Simulation summary

[r2SCAN+rVV10] Mg2 O3 Zn1 (Cmmm): unit cell volume (24 atoms) = 225.1 Å³
[DFT-LDA] Ga1 Sb1 Se2 Te1 (R3m): cell volume (hexagonal axes) = 376.2 Å³, number of atoms in the cell = 15
[HSEsol] Al1 Ba2 Nb1 O6 (Fm-3m): cell volume V (Z = 4) = 491.2 Å³
[r2SCAN meta-GGA] IrZn2 (P-62m): cell volume V = 128.3 Å³, number of atoms in the cell = 9, volume per atom = 14.25 Å³
[HSE06 hybrid DFT] Br6 In1 Mg1 Rb1 (P312): volume of the unit cell = 326.9 Å³, number of formula units Z = 1
[rev-vdW-DF2] Cd4 S3 Se1 (Pmm2): cell volume = 182.4 Å³, number of formula units Z = 1
[r2SCAN+rVV10] Na2 Pt1 Te3 (C2/m): cell volume = 655.0 Å³, number of formula units Z = 4
[r2SCAN meta-GGA] Ga3 Pd2 Sr1 (P6/mmm): unit cell volume (6 atoms) = 111.6 Å³
[SevenNet-0 (machine-learned potential)] Fe1 Hf1 O6 Sr2 (Fm-3m): cell volume (Z = 4) = 521.8 Å³, volume per atom = 13.05 Å³
[SevenNet-l3i5 (machine-learned potential)] Pt2 S3 Tl1 (P-3m1): unit cell volume (12 atoms) = 278.1 Å³
[PBE+D3(BJ)] S1 Se1 Sn1 (Cm): cell volume = 577.8 Å³, number of formula units Z = 8, volume per atom = 24.07 Å³
[r2SCAN+rVV10] Cl3 Ge1 K1 (P2_1/m): unit cell volume (Z = 2) = 276.4 Å³